Calculated properties

DFT-r2SCAN gives monoclinic Ba2H10Mg3 (C2/m, #12) a mean Bader charge (Ba) of 1.46 e, a mean Bader charge (Mg) of 1.66 e and a mean Bader charge (H) of -0.79 e.
DFT-r2SCAN predicts that rhombohedral F12Fr2Ga3Na (R-3m, #166) has a mean Bader charge (Fr) of 0.96 e, a mean Bader charge (Na) of 0.91 e, a mean Bader charge (Ga) of 2.21 e and a mean Bader charge (F) of -0.79 e.
DFT-r2SCAN gives monoclinic AgSi4Zr4 (C2/m, #12) a mean Bader charge (Zr) of 1.39 e, a mean Bader charge (Ag) of -0.80 e and a mean Bader charge (Si) of -1.19 e.
DFT-r2SCAN predicts that tetragonal AuGaZr2 (P4/mmm, #123) has a mean Bader charge (Zr) of 1.21 e, a mean Bader charge (Au) of -1.67 e and a mean Bader charge (Ga) of -0.75 e.